DFT results

compound; space group; theory; result
Ag2ZnGeTe3S; Cm; r²SCAN+rVV10; "volume of the unit cell (Z = 2) 440.3 Å³; volume per atom 27.52 Å³"
Al5As4Sb; Imm2, No. 44; HISS; conventional cell volume (20 atoms) 476.4 Å³
YCoZnAl2; I4mm, No. 107; HSE06 hybrid DFT; unit-cell volume (Z = 2) 173.2 Å³
rock-salt SnS; -; r2SCAN meta-GGA; "cell volume V 195.1 Å³; number of formula units Z 4"
Ru3Co2Cu; P3m1, No. 156; MACE-MPA-0 (machine-learned potential); "cell volume V (6 atoms) 77.07 Å³; volume per atom 12.84 Å³"
Al2GeO5; Pnnm, No. 58; HSE06 hybrid DFT; "volume of the conventional unit cell (Z = 4) 361.6 Å³; volume per atom 11.30 Å³"
TaGe2; I4/mmm, No. 139; HISS; "unit cell volume 94.83 Å³; number of formula units Z 2"
WRu3; P63/mmc, No. 194; r²SCAN+SOC; unit-cell volume (8 atoms) 112.4 Å³
Rb2Na4Ag2SO3; Pm; r2SCAN meta-GGA; "unit cell volume 256.9 Å³; number of formula units Z 1"
epsilon-Ti2N; P42/mnm; PET-MAD-S 1.6 (machine-learned potential); unit cell volume (Z = 2) 73.75 Å³
TaSi5C6; P3m1, No. 156; DFT (PBE); "unit-cell volume 133.6 Å³; number of formula units Z 1; volume per atom 11.14 Å³"
ThRuAsN; P4/nmm, No. 129; r2SCAN meta-GGA; "cell volume 143.8 Å³; number of atoms in the cell 8"
InF3; R-3c, No. 167; PET-OMat-S (machine-learned potential); volume of the conventional unit cell (hexagonal axes, 24 atoms) 388.4 Å³
In6P3As2Sb; P3m1, No. 156; r2SCAN meta-GGA; "volume of the unit cell 337.9 Å³; number of formula units Z 1"
AlTaO4; Cmmm; revTPSS; "cell volume V (12 atoms) 125.6 Å³; volume per atom 10.46 Å³"
MgIr4B4; P42/n, No. 86; r2SCAN meta-GGA; "unit cell volume (18 atoms) 223.2 Å³; volume per atom 12.40 Å³"
CeScS3; Cmcm; r2SCAN meta-GGA; "unit cell volume 436.8 Å³; number of atoms in the cell 20"
Sc2NiPdGa4; Amm2, No. 38; r2SCAN meta-GGA; conventional cell volume (16 atoms) 257.3 Å³
Li2PbGeTe4; I-4; SevenNet-0+D3(BJ) (machine-learned potential); unit cell volume (16 atoms) 524.2 Å³
Nb4Si4BiSb3; I4mm, No. 107; PET-OMat-S (machine-learned potential); "conventional cell volume 453.8 Å³; number of formula units Z 2"
Ta4Mo5; I4/mmm, No. 139; r²SCAN+SOC; volume of the conventional unit cell (Z = 2) 298.2 Å³
Cu2BrCl3; C2/m, No. 12; r²SCAN+U+rVV10; "volume of the conventional unit cell 529.0 Å³; number of atoms in the cell 24"
BaCuTeF; P4/nmm, No. 129; r²SCAN+D4; unit cell volume (Z = 2) 181.9 Å³
VCr7; Cmmm, No. 65; r2SCAN meta-GGA; cell volume (Z = 2) 184.2 Å³
YLuB2; P-1; PET-OMAD-S (machine-learned potential); "unit cell volume (Z = 2) 132.7 Å³; volume per atom 16.59 Å³"
LaAl; Cmcm, No. 63; r2SCAN meta-GGA; "volume of the unit cell 239.4 Å³; number of atoms in the cell 8"
rock-salt NbC; Fm-3m; r2SCAN meta-GGA; unit-cell volume (Z = 4) 89.98 Å³
SrCaFe4As4; Cmmm, No. 65; r2SCAN meta-GGA; cell volume (20 atoms) 386.2 Å³
L12 MgAg3; -; DFT-LDA; cell volume (Z = 1) 65.43 Å³
Si6C; R3m, No. 160; PET-OMat-S (machine-learned potential); "cell volume V (hexagonal axes, Z = 6) 731.0 Å³; volume per atom 17.40 Å³"
Zn2GeHfO6; R3, No. 146; MACE-MPA-0+D3(BJ) (machine-learned potential); volume of the conventional unit cell (hexagonal axes, 30 atoms) 325.7 Å³
Fe6BeB2; I4/mcm, No. 140; r2SCAN meta-GGA; "conventional cell volume 342.0 Å³; number of formula units Z 4; volume per atom 9.500 Å³"